Computed values

[DFT-r2SCAN] rhombohedral Hf3Ca2O8 [R-3m]: rigidity modulus = 61 GPa, modulus of elasticity in tension = 158 GPa
[DFT-HSE06] monoclinic VZnTeO6 [C2/c]: theoretical band gap Eg = 2.75 eV
[r2SCAN+rVV10] triclinic NbSe2IBr [P-1], ultrathin sheet, 2 ML: conduction band minimum below the vacuum level = 4.15 eV
[HSE06 with spin–orbit coupling] tetragonal CaHI [P4/nmm], conduction-band electrons: Seebeck coefficient at 600 K and a carrier concentration of 1e+18 cm⁻³ = -550 μV/K, Seebeck coefficient at 600 K and a carrier concentration of 1e+19 cm⁻³ = -353 μV/K, Seebeck coefficient at 600 K and a carrier concentration of 1e+20 cm⁻³ = -169 μV/K, Seebeck coefficient at 600 K and a carrier concentration of 1e+21 cm⁻³ = -61 μV/K